* CeAg₂Ge₂ (space group I4/mmm, #139): LDA (VWN) total spin moment 0.78 μB per formula unit
* Cs2Ba2O3 (space group R-3m): r²SCAN+rVV10 total spin moment 0.00 μB per formula unit
* Mn3Si (space group Pm-3n): r2SCAN meta-GGA (remark: other calculations of this phase find no net moment) total spin moment 5.04 μB per formula unit
* PbPtNpO$_{6}$ (space group P$\bar{3}$1c): r2SCAN meta-GGA total spin moment 0.00 μB per formula unit
* Pb$_{2}$LuTaO$_{6}$ (space group I4): r²SCAN+rVV10 total spin moment 0.00 μB per formula unit
* Cu$_{7}$Ag (space group Pmmm): r2SCAN meta-GGA total spin moment 0.00 μB per formula unit
* Fe$_{6}$Co$_{5}$Si (space group Imm2): r2SCAN meta-GGA total spin moment 24.83 μB per formula unit
* CsBr$_{3}$ (space group Pnma): r2SCAN meta-GGA total spin moment 0.00 μB per formula unit
* NaFe2F6 (space group P1): r²SCAN+U total spin moment 5.00 μB per formula unit
* Ba$_{4}$SnC$_{3}$ (space group C2/m): r2SCAN meta-GGA total spin moment 0.00 μB per formula unit
* Sr₂HfRuO₆ (space group I4/m, #87): HSE06 hybrid DFT total spin moment 2.0 μB per formula unit
* Y3TiO (space group Pm-3m): r²SCAN+SOC (remark: another spin order may be lower) total spin moment 3.00 μB per formula unit
* SrYCo$_{2}$O$_{6}$ (space group Cm): r2SCAN meta-GGA total spin moment 5.0 μB per formula unit
* BiFeO$_{3}$ (space group R$\bar{3}$): r²SCAN+U total spin moment 0.00 μB per formula unit
* CsDyZnTe$_{3}$ (space group Cmcm): r²SCAN+rVV10 (remark: 4f moments left out) total spin moment 0.00 μB per formula unit
* MgMn$_{3}$Se$_{2}$Te$_{2}$ (space group P3m1): PBEsol+SOC (remark: another spin order may be lower) total spin moment 14.98 μB per formula unit